When electrons in NaGaCl$_4$ [No. 19] is calculated with r2SCAN + spin-orbit coupling, the highest power factor over relaxation time (300 K) is 3.0 ×10¹⁰ W/(m K² s), the highest power factor over relaxation time (600 K) is 7.7 ×10¹⁰ W/(m K² s) and the highest power factor over relaxation time (900 K) is 12 ×10¹⁰ W/(m K² s).
We ran r2SCAN with HSE06 band edges on the Po self-interstitial (Po$_\text{i}$) in LaHPo [No. 187] (growth conditions most conducive to defect formation) (remark: further charges may be stable) and found that its formation energy with Fermi level in mid gap is 6.21 eV.